1. Pr2Te4O11 (space group C2/c, monoclinic): B3LYP (remark: 4f levels left out) calculated Eg 5.13 eV
2. Ca2ScPt4Ge3 (space group P-4m2, tetragonal): r2SCAN meta-GGA Drude plasma frequency 3.17 eV, root-mean-square Fermi velocity 3.68 ×10⁵ m/s, ρ·λ 19.0 ×10⁻¹⁶ Ω m², lowest free-carrier plasma energy 2.92 eV, max. plasma freq. 3.29 eV, ρλ along the most favorable axis 17.1 ×10⁻¹⁶ Ω m²
3. RhPd2Pt2 (space group C2/m, monoclinic): r2SCAN meta-GGA ⟨μ_spin(Rh)⟩ including induced moments 1.13 Bohr magnetons, ⟨μ_spin(Pd)⟩ including induced moments 0.36 Bohr magnetons, ⟨μ_spin(Pt)⟩ including induced moments 0.43 Bohr magnetons
4. SnVO4 (space group Cmmm, orthorhombic): Boltzmann equation in r2SCAN (remark: without scattering by spins) lattice thermal conductivity anisotropy κ_max/κ_min at 300 K (r2SCAN) 1.88, smallest principal value of the lattice thermal conductivity tensor at 300 K calculated with the r²SCAN functional 12.56 W/(m K), average κL at 300 K (BTE, r2SCAN) 18.36 W/(m K)
5. crystalline TaAlN2 gate on a-ZrO2, with 4.5 interfacial O atoms per nm²: r2SCAN meta-GGA (remark: a learned potential made the glass; this method failed its lab check) Φm,eff 3.670 eV
6. Ta14NbW (space group Cmmm, orthorhombic): r2SCAN meta-GGA bandwidth of hyperbolic dispersion 0.00 eV, mean imaginary dielectric constant ε₂ due to interband transitions at wavelengths of 800 to 2500 nm 18
7. Ni2SnSb (space group P-6m2): r2SCAN+rVV10 cell volume per atom 16.8 Å^3/atom
8. Cs2Sn2O3 (space group R-3m): the study of doping limits (r2SCAN, against HSE06's band edges) Fermi-level limit for hole doping, measured upward from the top of the valence band -0.75 eV, E_CBM − E_pin for n-type doping -0.09 eV
9. Pt12InSb3 (space group Fmm2, orthorhombic): r2SCAN meta-GGA electron occupation of the 5d subshell per platinum atom 9.0, DOS-weighted average of E − EF over occupied Pt 5d states -3.51 eV, electron occupation of the 5s subshell per indium atom 1.2, DOS-weighted average of E − EF over occupied In 5s states -6.80 eV, electron occupation of the 5p subshell per indium atom 2.0, DOS-weighted average of E − EF over occupied In 5p states -5.10 eV
10. Mn3FePdNi3 (space group P4mm): r2SCAN meta-GGA enthalpy of formation -0.25 eV/atom
11. RbRhSeS (space group R3m, rhombohedral): r2SCAN meta-GGA energy above the convex hull 7 meV/atom, atomisation energy per atom 3.78 eV/atom, calculated density 5.50 g cm⁻³
12. tetradymite-type Sb2Te2Se: r2SCAN+rVV10 Δa/a (%) per 1% ΔV/V 0.16, Δc/c (%) per 1% ΔV/V 0.69
13. (1-10) ordered Ba0.5Ca0.5O2 surface (space group P-1, triclinic), O termination above BaCaO2: r2SCAN meta-GGA change in distance of the outermost O atoms from the slab midplane on relaxation -0.54 Å
14. Zr3NiAu2Zn3 (space group P-62m, hexagonal): r2SCAN meta-GGA (remark: metallic, and in good metals electrons carry most of the heat) Pugh ratio (K/G) 3.50, compressional wave velocity 4.42 km s⁻¹, shear sound velocity 2.01 km s⁻¹, average acoustic velocity 2.26 km s⁻¹, θD 260 K, minimal lattice thermal conductivity (k_min) 0.70 W/(m K)
15. PbB5O7F3 (space group Cmc21, orthorhombic): r2SCAN meta-GGA single-crystal elastic constant C44 9.5 GPa, single-crystal elastic constant C55 89.7 GPa, single-crystal elastic constant C66 8.3 GPa
16. inverse spinel CoFe2O4 (space group Imma, orthorhombic): HSE06 hybrid DFT (remark: in the model cell's axes, which needn't be the real crystal's) elastic constant C11 318 GPa, elastic constant C12 121 GPa, elastic constant C13 153 GPa, elastic constant C33 272 GPa, elastic constant C44 84.3 GPa, elastic constant C66 57.5 GPa
17. Li4ReO5 (space group I4/m, tetragonal): r2SCAN meta-GGA enthalpy of formation -2.08 eV/atom
18. Ca2RuO4 (space group P21/c), neutral O vacancy, O-rich: r2SCAN meta-GGA defect formation energy 3.83 eV
19. P (space group Pmna), (010) surface, ending in P over P: r2SCAN+rVV10 change in distance of the outermost P atoms from the slab midplane on relaxation 0.01 Å
20. MnAuGa (space group Immm, orthorhombic): r2SCAN meta-GGA cell volume per atom 16.3 Å^3/atom
21. AgNiFeSnO5 (space group Pca21): r2SCAN+U calculated density 6.37 g cm⁻³, energy above the convex hull of competing phases 30 meV/atom
22. ordered ZnTe0.2Se0.8 (space group I-4m2, tetragonal): HSE06 hybrid DFT calculated Eg 2.07 eV
23. VMoRh6 (space group P4/mmm, tetragonal): r2SCAN meta-GGA lightness (L*) 90, CIE a* -2, color parameter b* 1, C*ab 2
24. Ba2Ag3InSn4 (space group P-4m2, tetragonal): r2SCAN meta-GGA lightness (L*) 76, CIE a* -1, color parameter b* -1, C*ab 1